Calculated properties

At the rev-vdW-DF2 level, I6 Pb2 Zn1 (P3̄1m) (remark: doubtful) shows an electron effective mass of 0.69 m_e.
According to DFT-r2SCAN, Ag2 Al1 Ge1 S4 (I4̄) has an electron effective mass of 2.30 m_e.
According to DFT-r2SCAN, Ag3 Li2 O6 Os1 (C2/m) has an electron effective mass of 0.92 m_e.
According to r2SCAN+rVV10, As4 Nb1 Rb7 (Pmn2₁) has an electron effective mass of 4.30 m_e.
At the r2SCAN+rVV10 level, C₄H₅N₃O₂ (P2₁/c) shows an electron effective mass of 2.90 m_e.
At the DFT-r2SCAN level, La1 Li1 O1 Se1 (P4/nmm) shows an electron effective mass of 0.52 m_e.
According to r2SCAN+rVV10, C₉H₆DyN₃O₇ (P1̄) has an electron effective mass of 5.90 m_e.
According to optB88-vdW, C₇H₃F₂N (P2₁/m) (at 3 GPa) has an electron effective mass of 2.09 m_e.
At the r2SCAN+rVV10 level, C₁₂H₁₇ClO₃ (P1̄) shows an electron effective mass of 18.00 m_e.
According to TASK, C₄H₈N₁₀O₈ (P1̄) (remark: doubtful) has an electron effective mass of 5.11 m_e.
According to DFT-r2SCAN, mercury(II) arsenate (Hg₃(AsO₄)₂) (P2₁/c) has an electron effective mass of 0.39 m_e.
According to r2SCAN+rVV10, RbNiPaSe3 (Cmcm) has an electron effective mass of 16.00 m_e.